DFT results

formula & space group & method & remark & result \\
\hline
Sr2ZrTiS6 & P-3m1, trigonal & SevenNet-0 (machine-learned potential) & - & unit cell volume 243.2 Å³; number of formula units Z 1 \\
orthorhombic PdSi & - & LDA & - & unit cell volume 114.7 Å³; number of atoms in the cell 8 \\
PtSb2 & Fm-3m, cubic & r²SCAN+rVV10 & - & unit cell volume (Z = 4) 283.7 Å³ \\
CdMg2Se3 & Immm & PET-MAD-S 1.6 (machine-learned potential) & - & unit cell volume 256.4 Å³; number of atoms in the cell 12; volume per atom 21.37 Å³ \\
SrBiCuS3 & Cmcm, orthorhombic & MACE-MPA-0 (machine-learned potential) & - & unit cell volume 562.2 Å³; number of atoms in the cell 24 \\
ZrFe4Au & F-43m, cubic & HISS & - & unit cell volume 357.9 Å³; number of atoms in the cell 24; volume per atom 14.91 Å³ \\
NiRu3 & C2/m, monoclinic & HSE12s & - & unit cell volume 100.2 Å³; number of formula units Z 2 \\
Sr2BiBr & I41/amd, tetragonal & r²SCAN+rVV10 & - & unit cell volume (Z = 4) 585.9 Å³ \\
Ti3Ge2 & P4/mbm, tetragonal & r²SCAN & - & unit cell volume (Z = 2) 160.0 Å³ \\
Ti2CSb & P63/mmc, hexagonal & HSE06 & - & unit cell volume (8 atoms) 117.1 Å³; volume per atom 14.64 Å³ \\
Bi4Te2Se & R-3m, rhombohedral & PBE+D3(BJ) & - & unit cell volume (hexagonal axes) 681.4 Å³; number of atoms in the cell 21; volume per atom 32.45 Å³ \\
Ti4Pt3Cu & Pmmm, orthorhombic & HSE06 & - & unit cell volume (Z = 1) 119.5 Å³ \\
B6P & Cmcm & r²SCAN & - & unit cell volume 489.4 Å³; number of atoms in the cell 56 \\
Ga3AlN3P & R3m, rhombohedral & PBEsol & - & unit cell volume (hexagonal axes) 315.5 Å³; number of atoms in the cell 24 \\
2H-CuAlO2 & P63/mmc, hexagonal & PBEsol & - & unit cell volume (8 atoms) 79.24 Å³; volume per atom 9.905 Å³ \\
Fe6SnGe & P4/mmm, tetragonal & r²SCAN & - & unit cell volume 104.6 Å³; number of atoms in the cell 8; volume per atom 13.08 Å³ \\
AlN & Fm-3m, cubic & WC & - & unit cell volume (Z = 4) 66.93 Å³ \\
infinite-layer SrCuO2 & - & SevenNet-0 (machine-learned potential) & - & unit cell volume (Z = 1) 54.33 Å³; volume per atom 13.58 Å³ \\
BaCaZnSe3 & Cmcm & r²SCAN & - & unit cell volume 662.6 Å³; number of formula units Z 4 \\
Ca2CuAuZn4Sn2 & Amm2 & PBEsol & - & unit cell volume 404.4 Å³; number of formula units Z 2 \\
Tl2PbICl3 & Cm, monoclinic & SevenNet-0 (machine-learned potential) & - & unit cell volume (14 atoms) 558.0 Å³ \\
WNbCr2C3 & Cm & r²SCAN & doubtful & unit cell volume (Z = 2) 149.1 Å³ \\
Ta4MoSSe9 & R3m, rhombohedral & r²SCAN+rVV10 & - & unit cell volume (hexagonal axes) 971.6 Å³; number of formula units Z 3; volume per atom 21.59 Å³ \\
Fe3IrN & Pm-3m, cubic & r²SCAN & - & unit cell volume (Z = 1) 56.60 Å³ \\